Computed values

crystal & space group & functional & remark & net moment [μB/formula unit] \\
\hline
PdFe & Pm-3m & LDA & not the ground state & 3.32 \\
Tl2HgSiSe4 & I-42m & r2SCANh & - & 0.00 \\
La3Fe5O12 garnet & - & r2SCAN & - & 5.0 \\
LiCa4N2F3 & C2/m, no. 12 & r2SCAN & - & 0.00 \\
CaAg2ZrO4 & P2/c & r2SCAN & - & 0.00 \\
MnCo2Pb & Fm-3m, no. 225 & PBEsol+SOC & - & 5.12 \\
pyrite-type nickel diphosphide & - & r2SCAN & - & 0.00 \\
Cs2SnSbAs & C2/m & r2SCAN & - & 0.00 \\
plutonium hexaboride & Pm-3m, no. 221 & r2SCAN & - & 0.00 \\
Au2CdP8 & P21/c, no. 14 & r2SCAN & - & 0.00 \\
YGa6 & P4/nbm & r2SCAN & - & 0.00 \\
Li4CrReO6 & C2, no. 5 & r2SCAN+rVV10 & - & 0.00 \\
BaNi(TeO3)2 & P-3, no. 147 & r2SCAN+U & - & 0.00 \\
Ba2InTaO6 & Fm-3m & r2SCAN+rVV10 & - & 0.00 \\
ScBe12 & I4/mmm, no. 139 & PBE & - & 0.00 \\
ScGaO3 & C2/m & r2SCAN & - & 0.00 \\